First-principles data

Fe5CoGa2 (Pbam)
functional: PBEsol
total spin moment per formula unit: 13.06 μB

CaIr2P2 (P3_121)
functional: r2SCAN
total spin moment per formula unit: 0.00 μB

NbNi3 (Pm-3m)
functional: LDA+SOC
total spin moment per formula unit: 0.00 μB

LaYCo4Cu4As4 (Pm)
functional: PBE
remark: another spin order may be lower
total spin moment per formula unit: 2.65 μB

TmZn3 (Pnma)
functional: r2SCAN
remark: 4f moments left out
total spin moment per formula unit: 0.00 μB

NbV2S5Se (P3m1)
functional: HSE06
remark: another spin order may be lower
total spin moment per formula unit: 2.14 μB

PbSnI4 (Pmm2)
functional: rev-vdW-DF2
total spin moment per formula unit: 0.00 μB

LiCoGe (P4/nmm)
functional: r2SCAN
total spin moment per formula unit: 0.00 μB

MnICl (Pmm2)
functional: r2SCAN+U
total spin moment per formula unit: 0.00 μB

Ba2MgFe2B2P4O18 (P-1)
functional: r2SCAN+U
total spin moment per formula unit: 0.00 μB

Ba4Ir9O27 (P-3m1)
functional: r2SCAN
remark: the magnetic order is undecided
total spin moment per formula unit: 1.00 μB

TlTiF6 (R-3)
functional: r2SCAN
total spin moment per formula unit: 0.00 μB